DFT results

SrPdTl$_2$ in Cmcm was studied in DFT (PBE), where its conventional cell volume equals 428.8 Å³ and its number of formula units Z equals 4.
Within DFT (PBEsol), Ni$_2$F$_5$ in C2/c is found to have a conventional cell volume (28 atoms) of 294.0 Å³.
Within r²SCAN+U, Pb$_2$WO$_5$ in C2/m is found to have a conventional cell volume of 564.8 Å³ and a number of formula units Z of 4.
Within rev-vdW-DF2, Ca2MnI6 in R-3 is found to have a conventional cell volume (hexagonal axes) of 1014 Å³, a number of formula units Z of 3 and a volume per atom of 37.55 Å³.
Within DFT-LDA, Zr4CSb2P in P-3m1 is found to have a conventional cell volume of 150.3 Å³, a number of atoms in the cell of 8 and a volume per atom of 18.78 Å³.
Within r²SCAN+rVV10, SnSbSe$_3$ in R$\bar{3}$ is found to have a conventional cell volume (hexagonal axes, 30 atoms) of 855.0 Å³.
Within r2SCAN meta-GGA, vanadium trioxide in R$\bar{3}$ (remark: doubtful: it relaxed to a cell whose proportions differ from the given one's by over 8%) is found to have a conventional cell volume (hexagonal axes, Z = 6) of 315.6 Å³.
Ag$_2$Ga$_2$Se$_3$Te in P3m1 was studied in PBE+D3(BJ), where its conventional cell volume equals 217.2 Å³, its number of formula units Z equals 1 and its volume per atom equals 27.15 Å³.
Sr$_2$K$_2$NiO$_2$Se$_2$ in I4/mmm was studied in r2SCAN meta-GGA (remark: doubtful), where its conventional cell volume (Z = 2) equals 380.1 Å³.
YZn$_5$ in P6/mmm was studied in r2SCAN meta-GGA, where its conventional cell volume (Z = 1) equals 102.8 Å³.
Within r²SCAN+rVV10, Sr9Bi2Te6 in P-1 is found to have a conventional cell volume (Z = 4) of 2625 Å³.
RbNaTiO$_3$ in C2/c was studied in r2SCAN meta-GGA, where its conventional cell volume equals 356.9 Å³ and its number of formula units Z equals 4.